## amorphous Si50Al26Y24 oxynitride with 31% N
DFT-r2SCAN results
remark: a learned potential made the glass
E_form: -2.560 eV atom⁻¹

## melt-quenched amorphous silicon scandium lanthanum oxide (Sc/(Si+Sc+La) = 0.23, La/(Si+Sc+La) = 0.09)
DFT-r2SCAN results
remark: a learned potential made the glass
E_form: -3.143 eV atom⁻¹